First-principles data

[r2SCAN] Sc2Pd4CuSn (R-3m): magnitude of the Cu quadrupole coupling constant = 3.49 MHz, highest NQR transition frequency for Cu = 1.75 MHz, tin electric field gradient (Vzz) = -0.45 ×10²¹ V/m², η of the EFG at Sn = 0.00
[r2SCAN+rVV10] Bi2AlS4Cl (C2/m, No. 12): magnitude of the Al quadrupole coupling constant = 6.20 MHz, highest NQR transition frequency for Al = 1.80 MHz, chlorine electric field gradient (Vzz) = -8.04 ×10²¹ V/m², η of the EFG at Cl = 0.64, magnitude of the Cl quadrupole coupling constant = 15.9 MHz, highest NQR transition frequency for Cl = 8.47 MHz
[r2SCAN+U] Rb2CoF6 (Fm-3m): magnitude of the Co quadrupole coupling constant = 149 MHz, highest NQR transition frequency for Co = 31.9 MHz, fluorine electric field gradient (Vzz) = 17.8 ×10²¹ V/m², η of the EFG at F = 0.15
[r2SCAN] ScCoRh2C (P4/mmm): magnitude of the Co quadrupole coupling constant = 24.2 MHz, highest NQR transition frequency for Co = 5.18 MHz, rhodium electric field gradient (Vzz) = 3.19 ×10²¹ V/m², η of the EFG at Rh = 0.59, carbon electric field gradient (Vzz) = -0.85 ×10²¹ V/m², η of the EFG at C = 0.00